DFT-HSE06 run on CeCrTiO₆ (space group P4₂nm) finished: calculated least direct gap = 1.70 eV
PBE0 run on hexagonal La₂O₃ (space group P3̄m1) finished: calculated least direct gap = 6.15 eV [measured: La2O3 (C-form, Ia-3): optical gap 5.6 eV (film, onset of strong absorption, UV absorption edge)]
DFT-HSE06 run on NaCuTa₂O₆ (space group P4₂/nmc) finished: calculated least direct gap = 1.33 eV, calculated band gap with spin-orbit coupling = 1.28 eV
DFT-HSE06 run on WMo₂Te₂Se₂S₂ (space group P3m1) finished: calculated least direct gap = 0.43 eV, calculated band gap with spin-orbit coupling = 0.12 eV, calculated least direct gap with spin-orbit coupling = 0.25 eV